Computed values

* NaMgF3 (Pnma), (100) surface, ending in 2 F over Na, from the bulk band edges: HSE06 hybrid DFT surface electron affinity 1.08 eV
* Sr2CuO2(CO3) (I4/m), (001) surface, ending in half a plane of O over half a plane of O4C4, half a plane of O and Sr, from the bulk band edges: r2SCAN meta-GGA surface electron affinity 5.43 eV
* Cu2InGaTe4 (I-4), (101) surface plane, terminated by Te over Ga, from the bulk band edges: HSE06 hybrid DFT surface electron affinity 3.99 eV
* Sr16Cu8O23 (P-1), (1-10) surface plane, terminated by Sr8O8 over Cu8O7, from the bulk band edges: r2SCAN meta-GGA surface electron affinity 1.35 eV
* InCrO4F (C2/m), (20-1) surface plane, terminated by O over F, from the bulk band edges: HSE06 hybrid DFT surface electron affinity 5.35 eV
* Ga2AlN2P (Imm2), (100) surface plane, 5.1 Å thick: PBEsol+D3(BJ) surface electron affinity 4.18 eV
* RbYTe2 (P63/mmc), (0001) surface plane, terminated by a half-occupied layer of Rb over Te, from the bulk band edges: HSE06 hybrid DFT (remark: The ionisation energy lies outside the usual range, so it may be wrong) surface electron affinity -0.08 eV
* Pb3SnSe2Te2 (Cm), (010) surface plane, 11.0 Å thick: HSE06 hybrid DFT surface electron affinity 3.81 eV
* CaPS3 (R-3), nanosheet, 4-layer-thick film: rVV10 surface electron affinity 4.23 eV
* Ba2CuGe2O7 (P-421m), (100) surface, 4.2 Å film: r2SCAN+rVV10 surface electron affinity 3.46 eV
* LiCl, (110)-oriented film, thickness t ≈ 12 Å: DFT-LDA electron affinity 2.23 eV
* C12H24MgO2 (P-1), (001) surface plane, terminated by H over H, H2C, 3 H, C, H, H2C, H, C, H2C, C, O, MgO, HC, H2C2 and 2 H, from the bulk band edges: r2SCAN+rVV10 surface electron affinity 0.27 eV
* Sr(XeF2)3(PF6)2 (C2/m), (100) surface plane, terminated by 3 F over F, 2 Xe, F, 2 Xe, F (out of 3 F) and F, from the bulk band edges: HSE06 hybrid DFT surface electron affinity 4.70 eV
* RbRuF6 (R-3m), (11-20) surface plane, 11.7 Å thick: r2SCAN meta-GGA surface electron affinity 6.51 eV
* half-Heusler TiIrSb (F-43m), (100) surface plane, terminated by TiSb over Ir, from the bulk band edges: HSE06 hybrid DFT surface electron affinity 2.84 eV
* ZrGe2O6 (C2/c), (100) surface plane, terminated by O over Ge, O and O, from the bulk band edges: HSE06 hybrid DFT surface electron affinity 3.44 eV